| Formula | Space group | Theory | Result |
|---|---|---|---|
| Sc3PdSi3 | C2/m | DFT (r2SCAN) | free-carrier plasma energy without interband screening 2.58 eV; lowest principal unscreened plasma frequency 2.22 eV; energy of the lowest-lying plasmon 16.00 eV; total solar absorptance of an opaque surface 49 %; light transmittance τ_v of a 10 nm layer 28 %; width of the energy range where the principal components of Re ε differ in sign 0.00 eV |
| Al9Mg5 | R-3m, No. 166 | DFT (r2SCAN) | free-carrier plasma energy without interband screening 6.03 eV; lowest principal unscreened plasma frequency 5.77 eV; energy of the lowest-lying plasmon 13.86 eV; localised surface plasmon Q factor (−ε_1/ε_2) for 633 nm light 1.4; total solar absorptance of an opaque surface 15 %; light transmittance τ_v of a 10 nm layer 12 % |
| La3Cu3Al | Cmcm | DFT (r2SCAN) | free-carrier plasma energy without interband screening 2.53 eV; lowest principal unscreened plasma frequency 2.24 eV; energy of the lowest-lying plasmon 12.05 eV; localised surface plasmon Q factor (−ε_1/ε_2) for 633 nm light 0.48; total solar absorptance of an opaque surface 35 %; light transmittance τ_v of a 10 nm layer 27 % |
| LaRh4Sn2Y | P-6m2, No. 187 | DFT (r2SCAN) | free-carrier plasma energy without interband screening 3.87 eV; lowest principal unscreened plasma frequency 3.06 eV; energy of the lowest-lying plasmon 12.92 eV; localised surface plasmon Q factor (−ε_1/ε_2) for 633 nm light 0.21; total solar absorptance of an opaque surface 41 %; light transmittance τ_v of a 10 nm layer 27 % |